Calculated properties

| crystal | symmetry | functional | result |
|---|---|---|---|
| Cu2BN | P-3m1 | DFT (r2SCAN) | G 57 GPa; modulus of elasticity in tension 141 GPa |
| GaMnV | I4mm | DFT (r2SCAN) | G 77.1 GPa; modulus of elasticity in tension 186 GPa; lateral contraction ratio ν 0.20; ρ 6.87 g cm⁻³; bulk modulus of elasticity 104 GPa; elastic anisotropy (universal index) 0.87 |
| AlC$_{3}$Hf$_{4}$ | P6$_{3}$/mmc | DFT (r2SCAN) | G 143 GPa; modulus of elasticity in tension 339 GPa; lateral contraction ratio ν 0.18; ρ 11.1 g cm⁻³; bulk modulus of elasticity 177 GPa; elastic anisotropy (universal index) 0.04 |
| Cd4Te2SeS | I-42m | r2SCAN+rVV10 | G 14.0 GPa; modulus of elasticity in tension 38.4 GPa; lateral contraction ratio ν 0.37; ρ 5.56 g cm⁻³; bulk modulus of elasticity 49.5 GPa; elastic anisotropy (universal index) 1.0 |
| AgFePdPt | P4mm | DFT (r2SCAN) | G 50.8 GPa; modulus of elasticity in tension 138 GPa; lateral contraction ratio ν 0.36; ρ 12.8 g cm⁻³; bulk modulus of elasticity 162 GPa; elastic anisotropy (universal index) 1.3 |
| Li$_{2}$O$_{16}$Sc$_{2}$TeW$_{3}$ | P2 | DFT (r2SCAN) | G 52 GPa; modulus of elasticity in tension 136 GPa |
| CuScSnS3 | Cmc21 | DFT (r2SCAN) | G 31.5 GPa; modulus of elasticity in tension 76.7 GPa; lateral contraction ratio ν 0.22; ρ 4.39 g cm⁻³; bulk modulus of elasticity 44.3 GPa; elastic anisotropy (universal index) 0.72 |
| Ga$_{2}$Ti$_{3}$ | P4/mbm | DFT (r2SCAN) | G 74.2 GPa; modulus of elasticity in tension 185 GPa; lateral contraction ratio ν 0.25; ρ 5.71 g cm⁻³; bulk modulus of elasticity 121 GPa; elastic anisotropy (universal index) 1.5 |
| AlBa$_{2}$LaTe$_{5}$ | Cmc2$_{1}$ | r2SCAN+rVV10 | G 16.1 GPa; modulus of elasticity in tension 41.2 GPa; lateral contraction ratio ν 0.28; ρ 5.41 g cm⁻³; bulk modulus of elasticity 30.6 GPa; elastic anisotropy (universal index) 0.95 |
| AsFS | P2$_{1}$/m | r2SCAN+rVV10 | G 13.6 GPa; modulus of elasticity in tension 33.4 GPa; lateral contraction ratio ν 0.22; ρ 3.38 g cm⁻³; bulk modulus of elasticity 13.9 GPa; elastic anisotropy (universal index) 5.1 |
| F$_{5}$Li$_{2}$V | C2/c | r2SCAN+U | G 30 GPa; modulus of elasticity in tension 77 GPa |
| AuBiC$_{2}$Y$_{4}$ | P$\bar{6}$m2 | DFT (r2SCAN) | G 45.0 GPa; modulus of elasticity in tension 115 GPa; lateral contraction ratio ν 0.28; ρ 7.49 g cm⁻³; bulk modulus of elasticity 86.5 GPa; elastic anisotropy (universal index) 0.01 |
| Al$_{4}$Ge$_{2}$LaNi | R$\bar{3}$m | DFT (r2SCAN) | G 58.7 GPa; modulus of elasticity in tension 145 GPa; lateral contraction ratio ν 0.23; ρ 4.80 g cm⁻³; bulk modulus of elasticity 90.1 GPa; elastic anisotropy (universal index) 0.28 |
| CaCo2B2 | I4/mmm | DFT (r2SCAN) | G 85 GPa; modulus of elasticity in tension 204 GPa |
| MoRu$_{3}$V$_{2}$ | P4/mmm | DFT (r2SCAN) | G 96.8 GPa; modulus of elasticity in tension 259 GPa; lateral contraction ratio ν 0.34; ρ 10 g cm⁻³; bulk modulus of elasticity 268 GPa |
| Br$_{4}$CsTl | P2$_{1}$2$_{1}$2$_{1}$ | r2SCAN+rVV10 | G 5.2 GPa; modulus of elasticity in tension 13.6 GPa; lateral contraction ratio ν 0.31; ρ 4.95 g cm⁻³; bulk modulus of elasticity 11.8 GPa; elastic anisotropy (universal index) 0.25 |
| Nb2Se | C2/m | DFT (r2SCAN) | G 59 GPa; modulus of elasticity in tension 155 GPa |
| AgCu$_{2}$Ti$_{3}$ | P4/nmm | DFT (r2SCAN) | G 45 GPa; modulus of elasticity in tension 121 GPa |
| CaPRh$_{2}$Si | I4mm | DFT (r2SCAN) | G 80.8 GPa; modulus of elasticity in tension 202 GPa; lateral contraction ratio ν 0.25; ρ 6.30 g cm⁻³; bulk modulus of elasticity 136 GPa; elastic anisotropy (universal index) 0.23 |
| Tc3Ni | P63/mmc | DFT (r2SCAN) | G 162 GPa; modulus of elasticity in tension 414 GPa |
| AlCa$_{2}$LaN | P4/mmm | DFT (r2SCAN) | G 37.8 GPa; modulus of elasticity in tension 93.4 GPa; lateral contraction ratio ν 0.24; ρ 3.53 g cm⁻³; bulk modulus of elasticity 58.1 GPa; elastic anisotropy (universal index) 0.11 |
| Mg9In4 | I4/m | DFT (r2SCAN) | G 20.5 GPa; modulus of elasticity in tension 53.3 GPa; lateral contraction ratio ν 0.30; ρ 3.86 g cm⁻³; bulk modulus of elasticity 44.8 GPa; elastic anisotropy (universal index) 0.09 |
| Fe6Ni5Pd | Cmmm | DFT (r2SCAN) | G 78.0 GPa; modulus of elasticity in tension 206 GPa; lateral contraction ratio ν 0.32; ρ 8.78 g cm⁻³; bulk modulus of elasticity 192 GPa; elastic anisotropy (universal index) 2.0 |
| Ba$_{5}$SnTe$_{6}$ | C2/m | r2SCAN+rVV10 | G 18.7 GPa; modulus of elasticity in tension 47.4 GPa; lateral contraction ratio ν 0.27; ρ 5.26 g cm⁻³; bulk modulus of elasticity 33.8 GPa; elastic anisotropy (universal index) 2.0 |
| Ca$_{10}$O$_{3}$Sb$_{4}$ | I4/mmm | r2SCAN+rVV10 | G 35 GPa; modulus of elasticity in tension 86 GPa |
| V2Cu | P21/m | DFT (r2SCAN) | G 68 GPa; modulus of elasticity in tension 178 GPa |
| Ba$_{2}$Ca$_{2}$Cu$_{3}$HgO$_{8}$ | P4/mmm | DFT (r2SCAN) | G 39 GPa; modulus of elasticity in tension 103 GPa |
| Ca3PtO6 | R-3 | DFT (r2SCAN) | G 40.5 GPa; modulus of elasticity in tension 108 GPa; lateral contraction ratio ν 0.34; ρ 4.93 g cm⁻³; bulk modulus of elasticity 112 GPa; elastic anisotropy (universal index) 0.31 |
| CrMoO$_{4}$ | Cmmm | r2SCAN+U | G 121 GPa; modulus of elasticity in tension 311 GPa; lateral contraction ratio ν 0.28; ρ 5.54 g cm⁻³; bulk modulus of elasticity 238 GPa; elastic anisotropy (universal index) 1.4 |
| CoHf$_{3}$Mn$_{2}$ | Pmmm | DFT (r2SCAN) | G 71.2 GPa; modulus of elasticity in tension 181 GPa; lateral contraction ratio ν 0.27; ρ 12 g cm⁻³; bulk modulus of elasticity 131 GPa; elastic anisotropy (universal index) 0.07 |
| GdMn4Al8 | I4/mmm | DFT (r2SCAN) | G 78.5 GPa; modulus of elasticity in tension 186 GPa; lateral contraction ratio ν 0.18; ρ 4.82 g cm⁻³; bulk modulus of elasticity 97.6 GPa; elastic anisotropy (universal index) 0.14 |
| VMoB3 | Cmcm | DFT (r2SCAN) | G 228 GPa; modulus of elasticity in tension 548 GPa; lateral contraction ratio ν 0.20; ρ 6.76 g cm⁻³; bulk modulus of elasticity 307 GPa; elastic anisotropy (universal index) 0.06 |